Q: What does DFT (r2SCAN) give for PdRh3B2 [C2/m, No. 12]?
A: The field gradient Vzz (Pd) is 0.59 ×10²¹ V/m², the field gradient's asymmetry (Pd) is 0.82, the quadrupole coupling size (Pd) is 9.34 MHz and the highest NQR line (Pd) is 2.54 MHz.

Task: estimate the r2SCAN+rVV10 result for LaIrI [P-3m1].
Answer: field gradient Vzz (La) -6.80 ×10²¹ V/m², field gradient's asymmetry (La) 0.00, quadrupole coupling size (La) 33.9 MHz, highest NQR line (La) 7.26 MHz, field gradient Vzz (I) 2.99 ×10²¹ V/m² and field gradient's asymmetry (I) 0.00

Q: What does r2SCAN+U give for kukharenkoite-(Ce) (Ba2CeC3O9F)?
A: The field gradient Vzz (F) is 1.15 ×10²¹ V/m² and the field gradient's asymmetry (F) is 0.84.

Task: estimate the r2SCAN+rVV10 result for CsYZnTe2Se [Cmcm].
Answer: field gradient Vzz (Zn) -3.00 ×10²¹ V/m², field gradient's asymmetry (Zn) 0.05, quadrupole coupling size (Zn) 8.86 MHz, highest NQR line (Zn) 2.66 MHz, field gradient Vzz (Te) 22.0 ×10²¹ V/m² and field gradient's asymmetry (Te) 0.13

Task: estimate the DFT (r2SCAN) result for Sc2Ge [Pnma, No. 62].
Answer: field gradient Vzz (Ge) 7.83 ×10²¹ V/m², field gradient's asymmetry (Ge) 0.69, quadrupole coupling size (Ge) 37.1 MHz and highest NQR line (Ge) 5.94 MHz

Task: estimate the DFT (r2SCAN) result for GaPd4Y5 [P4/mmm, No. 123].
Answer: field gradient Vzz (Ga) -3.95 ×10²¹ V/m², field gradient's asymmetry (Ga) 0.00, quadrupole coupling size (Ga) 16.4 MHz and highest NQR line (Ga) 8.18 MHz

Task: estimate the DFT (r2SCAN) result for Ba2LiB5O10 [P21/m, No. 11].
Answer: field gradient Vzz (Li) -0.111 ×10²¹ V/m², field gradient's asymmetry (Li) 0.03, quadrupole coupling size (Li) 0.107 MHz, highest NQR line (Li) 0.054 MHz, field gradient Vzz (Ba) -7.79 ×10²¹ V/m² and field gradient's asymmetry (Ba) 0.89

Task: estimate the r2SCAN+rVV10 result for K2Y2TeS6 [C2/m].
Answer: field gradient Vzz (K) -1.78 ×10²¹ V/m², field gradient's asymmetry (K) 0.04, quadrupole coupling size (K) 2.59 MHz, highest NQR line (K) 1.30 MHz, field gradient Vzz (Y) 2.67 ×10²¹ V/m² and field gradient's asymmetry (Y) 0.11